crystal  symmetry  theory  remark  result
cubic CeF6Mg  Fm-3m  GGA-PBEsol  -  cell volume V (Z = 4) 570.6 Å³
orthorhombic Al3GaSb4  Amm2  vdW-DF3-opt1  -  cell volume V (16 atoms) 465.8 Å³
cubic AuHfNbTa  F-43m  r²SCAN  -  cell volume V 293.0 Å³; number of formula units Z 4
hexagonal BeCuSi2Sr2  P-6m2  r²SCAN  -  cell volume V 132.9 Å³; number of formula units Z 1; volume per atom 22.15 Å³
tetragonal Ni2SbSc5  I4/mcm  GGA-PBEsol  -  cell volume V (Z = 4) 615.4 Å³
cristobalite-type boron phosphate  I-4  GGA-PBE  -  cell volume V (12 atoms) 132.3 Å³
AuCu4  I4/mmm  GGA-PBEsol  -  cell volume V 125.1 Å³; number of formula units Z 2
CaLa2Hg3  P4/mmm  r²SCAN  -  cell volume V 172.4 Å³; number of atoms in the cell 6
Co  Fmmm  MACE-MPA-0 (machine-learned potential)  not the ground state; doubtful: it relaxed to a cell whose proportions differ from the given one's by over 8%  cell volume V (4 atoms) 44.40 Å³
monoclinic F6Li4Zn  C2  r²SCAN  -  cell volume V 203.5 Å³; number of atoms in the cell 22
Ba2TiMoO6  P4/mmm  PET-MAD-S 1.6 (machine-learned potential)  -  cell volume V 129.6 Å³; number of atoms in the cell 10; volume per atom 12.96 Å³
rhombohedral CMoTi  R3m  GGA-PBEsol  -  cell volume V (hexagonal axes) 111.9 Å³; number of atoms in the cell 9
orthorhombic MoNiPt  Imm2  DFT-LDA  -  cell volume V (Z = 2) 79.27 Å³
rhombohedral Cd2Pd3Si  R-3m  BEEF-vdW  -  cell volume V (hexagonal axes) 311.0 Å³; number of atoms in the cell 18; volume per atom 17.28 Å³
monoclinic AgAlBNaS4  C2  r²SCAN  -  cell volume V (16 atoms) 307.2 Å³
stishovite (silica)  -  AM05  -  cell volume V (6 atoms) 47.18 Å³; volume per atom 7.863 Å³
cubic ZnAs2 (zinc diarsenide)  Pa-3  r²SCAN  -  cell volume V (12 atoms) 236.8 Å³
monoclinic CdCo6In2Sc3  C2/m  GGA-PBEsol  -  cell volume V 342.0 Å³; number of atoms in the cell 24
Sc2BiSbO8  Cmmm  PET-OMAD-S (machine-learned potential)  -  cell volume V (24 atoms) 296.7 Å³
tetragonal Al2Co3  I4/mmm  r2SCAN+rVV10  -  cell volume V 113.8 Å³; number of formula units Z 2; volume per atom 11.38 Å³
fcc aluminum  -  PBE+D3  -  cell volume V (4 atoms) 63.08 Å³
orthorhombic MoNb2Sc  Immm  vdW-DF3-opt1  -  cell volume V (8 atoms) 143.0 Å³
monoclinic HfS3Te3Zr2  Cm  rev-vdW-DF2  -  cell volume V 474.5 Å³; number of formula units Z 2
tetragonal Lu2PbPd2  P4/mbm  r²SCAN  -  cell volume V (10 atoms) 214.0 Å³